Formula; Space group; Method; Result
TaNi2S3; P21/m; r2SCAN+rVV10; "layer-to-layer distance in the crystal 5.79 Å; shortest distance between atoms in adjacent layers 3.43 Å"
Mn2VTe5; C2/m, no. 12; r2SCAN+rVV10; "crystal density 6.29 g/cc; energy relative to competing phases 68 meV atom⁻¹; E_coh per atom 3.48 eV per atom; electronic DOS g(EF) 0.46 per eV per atom"